{"compound": "Fr2CrI4", "space_group": "I4/mmm", "method": "r²SCAN+U+rVV10", "transport spin polarization Pt [%]": 100}
{"compound": "CuMg14FeO16", "space_group": "P4/mmm", "method": "r²SCAN+U", "transport spin polarization Pt [%]": 46}
{"compound": "Rb2CrCl4", "space_group": "I4/mmm", "method": "r²SCAN+U+rVV10", "transport spin polarization Pt [%]": 100}